Computed values

MACE-MPA-0 (machine-learned potential) gives AgGaLiSc [I-4m2] a cell volume V (Z = 2) of 134.4 Å³.